Computed values

compound; symmetry; method; result
Mg2In3Bi4; C2/m; r2SCAN+rVV10; "electrons per atom (filled shells, In 5s) 1.5; band centre from the Fermi level (filled shells, In 5s) -4.43 eV; electrons per atom (filled shells, In 5p) 1.6; electrons per atom (filled shells, Bi 6s) 1.8; band centre from the Fermi level (filled shells, Bi 6s) -10.75 eV; electrons per atom (filled shells, Bi 6p) 3.5"
tetragonal Sc3Pd12Ga; #123; r2SCAN; "electrons per atom (filled shells, Sc 3d) 1.7; band centre from the Fermi level (filled shells, Sc 3d) -2.57 eV; electrons per atom (filled shells, Pd 4d) 9.3; band centre from the Fermi level (filled shells, Pd 4d) -2.73 eV; electrons per atom (filled shells, Ga 4s) 1.3; band centre from the Fermi level (filled shells, Ga 4s) -6.13 eV"
monoclinic Ti3ZnC; #12; r2SCAN; "electrons per atom (filled shells, Ti 3d) 2.9; band centre from the Fermi level (filled shells, Ti 3d) -1.65 eV; electrons per atom (filled shells, Zn 3d) 9.9; band centre from the Fermi level (filled shells, Zn 3d) -7.09 eV; electrons per atom (filled shells, C 2p) 3.4; band centre from the Fermi level (filled shells, C 2p) -3.44 eV"
Ca4Ag2Ge; R-3m; r2SCAN; "electrons per atom (filled shells, Ag 4d) 9.9; band centre from the Fermi level (filled shells, Ag 4d) -5.23 eV; electrons per atom (filled shells, Ge 4s) 1.8; band centre from the Fermi level (filled shells, Ge 4s) -8.13 eV; electrons per atom (filled shells, Ge 4p) 4.2; band centre from the Fermi level (filled shells, Ge 4p) -1.80 eV"
tetragonal ScFeSi; #139; r2SCAN; "electrons per atom (filled shells, Sc 3d) 1.9; band centre from the Fermi level (filled shells, Sc 3d) -1.72 eV; electrons per atom (filled shells, Fe 3d) 6.7; band centre from the Fermi level (filled shells, Fe 3d) -2.65 eV; electrons per atom (filled shells, Si 3p) 3.3; band centre from the Fermi level (filled shells, Si 3p) -2.92 eV"
monoclinic K3HoTm2S6; #12; r2SCAN+rVV10; "electrons per atom (filled shells, K 3p) 6.0; band centre from the valence band top (filled shells, K 3p) -12.81 eV; electrons per atom (filled shells, Ho 5d) 1.8; electrons per atom (filled shells, Tm 5d) 1.8; electrons per atom (filled shells, S 3p) 4.9; band centre from the valence band top (filled shells, S 3p) -1.55 eV"
monoclinic Ca3Pt2Sn4; #12; r2SCAN; "electrons per atom (filled shells, Pt 5d) 9.2; band centre from the Fermi level (filled shells, Pt 5d) -3.36 eV; electrons per atom (filled shells, Sn 5s) 1.6; band centre from the Fermi level (filled shells, Sn 5s) -7.55 eV; electrons per atom (filled shells, Sn 5p) 3.2; band centre from the Fermi level (filled shells, Sn 5p) -2.75 eV"
monoclinic La6RuAu2O; #14; r2SCAN; "electrons per atom (filled shells, La 5d) 2.1; band centre from the Fermi level (filled shells, La 5d) -1.84 eV; electrons per atom (filled shells, La 4f) 0.2; band centre from the Fermi level (filled shells, La 4f) -1.98 eV; electrons per atom (filled shells, Ru 4d) 7.4; band centre from the Fermi level (filled shells, Ru 4d) -2.20 eV"
cubic Ba6PtIn2O; #225; r2SCAN; "electrons per atom (filled shells, In 5p) 3.1; band centre from the Fermi level (filled shells, In 5p) -0.66 eV; electrons per atom (filled shells, O 2p) 5.3; band centre from the Fermi level (filled shells, O 2p) -4.12 eV"
orthorhombic Zn5GaAl2; #55; r2SCAN; "electrons per atom (filled shells, Zn 3d) 10; band centre from the Fermi level (filled shells, Zn 3d) -7.95 eV; electrons per atom (filled shells, Ga 4s) 1.4; band centre from the Fermi level (filled shells, Ga 4s) -6.45 eV; electrons per atom (filled shells, Ga 4p) 2.8; band centre from the Fermi level (filled shells, Ga 4p) -4.46 eV"
tetragonal Ni14AlSi; #123; r2SCAN; "electrons per atom (filled shells, Ni 3d) 8.8; band centre from the Fermi level (filled shells, Ni 3d) -2.31 eV; electrons per atom (filled shells, Al 3p) 2.5; band centre from the Fermi level (filled shells, Al 3p) -4.50 eV; electrons per atom (filled shells, Si 3p) 3.1; band centre from the Fermi level (filled shells, Si 3p) -5.09 eV"
tetragonal La4ScIn3; #139; r2SCAN; "electrons per atom (filled shells, In 5s) 1.2; band centre from the Fermi level (filled shells, In 5s) -5.29 eV; electrons per atom (filled shells, In 5p) 2.1; band centre from the Fermi level (filled shells, In 5p) -1.44 eV"
tetragonal Ba2InGa; #123; r2SCAN; "electrons per atom (filled shells, Ba 5p) 5.9; band centre from the Fermi level (filled shells, Ba 5p) -14.08 eV; electrons per atom (filled shells, In 5s) 1.7; band centre from the Fermi level (filled shells, In 5s) -4.98 eV; electrons per atom (filled shells, In 5p) 2.6; band centre from the Fermi level (filled shells, In 5p) -1.07 eV"
trigonal Ag7Au3Sn; #156; r2SCAN; "electrons per atom (filled shells, Ag 4d) 9.9; band centre from the Fermi level (filled shells, Ag 4d) -4.87 eV; electrons per atom (filled shells, Au 5d) 9.8; band centre from the Fermi level (filled shells, Au 5d) -4.35 eV; electrons per atom (filled shells, Sn 5s) 1.6; band centre from the Fermi level (filled shells, Sn 5s) -7.79 eV"
monoclinic CoPt3Ge4; #6; r2SCAN; "electrons per atom (filled shells, Ge 4p) 2.7; band centre from the Fermi level (filled shells, Ge 4p) -4.48 eV"
orthorhombic Zr2Ni3P3; #62; r2SCAN; "electrons per atom (filled shells, Zr 4d) 3.2; band centre from the Fermi level (filled shells, Zr 4d) -3.30 eV; electrons per atom (filled shells, Ni 3d) 8.9; band centre from the Fermi level (filled shells, Ni 3d) -2.57 eV; electrons per atom (filled shells, P 3p) 3.8; band centre from the Fermi level (filled shells, P 3p) -4.83 eV"